First-principles data

r2SCAN+rVV10 run on RbFe₂Cl₂F₅ (Cmcm) finished: volume of the unit cell (Z = 4) = 713.2 Å³, volume per atom = 17.83 Å³
HSE06 run on calcium fluoride hydride (CaHF) (P4₂22) finished: unit-cell volume = 162.4 Å³, number of formula units Z = 4
PBEsol run on Hg3Zn3SeTe5 (P3m1) finished: conventional cell volume = 362.4 Å³, number of atoms in the cell = 12, volume per atom = 30.20 Å³
r2SCAN+rVV10 run on xenon(II) bromide (XeBr₂) (P4/m) finished: cell volume V (54 atoms) = 2279 Å³, volume per atom = 42.20 Å³